Simulation summary

With r2SCANh, we obtain for beta-tantalum oxynitride a unit cell volume (12 atoms) of 127.2 Å³ and a volume per atom of 10.60 Å³.